DFT results

| crystal | symmetry | method | result | measured |
|---|---|---|---|---|
| HfCo6Ge6 | P6/mmm | r2SCAN | energy above hull 74 meV/atom; cohesive energy 4.62 eV/atom; states at Fermi level 0.50 per eV per atom; unenhanced Sommerfeld coefficient 15.2 mJ/(mol K²); density 9.64 g/cm³; formation energy with spin-orbit coupling -0.159 eV/atom | - |
| LaMn5Si3 | Cmcm | r2SCAN | energy above hull 65 meV/atom; cohesive energy 4.20 eV/atom; states at Fermi level 0.55 per eV per atom; unenhanced Sommerfeld coefficient 11.70 mJ/(mol K²); density 5.52 g/cm³ | - |
| YNi2Ga2B | P4/mmm | r2SCAN | energy above hull 81 meV/atom; cohesive energy 4.74 eV/atom; states at Fermi level 0.47 per eV per atom; unenhanced Sommerfeld coefficient 6.60 mJ/(mol K²); density 7.00 g/cm³ | - |
| V5RhGa2 | P-4m2 | r2SCAN | energy above hull 0.0 meV/atom; cohesive energy 4.71 eV/atom; states at Fermi level 0.39 per eV per atom; unenhanced Sommerfeld coefficient 7.36 mJ/(mol K²); density 7.74 g/cm³ | - |
| Ca3Pd2Sn4 | C2/m | r2SCAN | energy above hull 25 meV/atom; cohesive energy 3.78 eV/atom; states at Fermi level 0.45 per eV per atom; unenhanced Sommerfeld coefficient 9.54 mJ/(mol K²); density 5.90 g/cm³; formation energy with spin-orbit coupling -0.728 eV/atom | - |
| Cs3NaTi2Cl9 | C2/m | r²SCAN+U+rVV10 | energy above hull 19 meV/atom; states at Fermi level 0.19 per eV per atom; unenhanced Sommerfeld coefficient 6.6 mJ/(mol K²); density 3.41 g/cm³ | - |
| Co2Si-type Ni2Ge | - | r2SCAN | energy above hull 3 meV/atom; cohesive energy 4.65 eV/atom; states at Fermi level 0.51 per eV per atom; unenhanced Sommerfeld coefficient 3.60 mJ/(mol K²); density 9.10 g/cm³ | - |
| In2Mo15Se19 | R-3c | r2SCAN | energy above hull 23 meV/atom; cohesive energy 4.40 eV/atom; states at Fermi level 0.51 per eV per atom; unenhanced Sommerfeld coefficient 43.6 mJ/(mol K²); density 6.49 g/cm³ | density = 6.59 g/cm³ (rhombohedral, directly measured density) |